Calculated properties

Task: estimate the DFT-r2SCAN result for Ti<sub>3</sub>InN [Cmcm].
Answer: theoretical energy gap 0.00 eV

Q: What does r²SCAN+rVV10 shifted to the HSE06 gap give for Ca<sub>2</sub>SnS<sub>4</sub> [Cmmm]?
A: The refractive index n<sub>a</sub> at 589 nm is 2.39, the refractive index along the b axis at 589 nm is 2.41 and the refractive index along the c axis at 589 nm is 2.51.

Q: What does DFT-r2SCAN give for Pt<sub>3</sub>In<sub>7</sub> [Im-3m]?
A: The total DOS at the Fermi energy calculated with SOC is 0.20 per eV per atom.

Task: estimate the DFT-r2SCAN result for HfAuIn [F-43m].
Answer: volume per atom 22.1 Å³ per atom